orthorhombic Ge₆Hf₄Sc₃Te (Pmmn); r2SCAN+rVV10; theoretical band gap Eg: 0.0 eV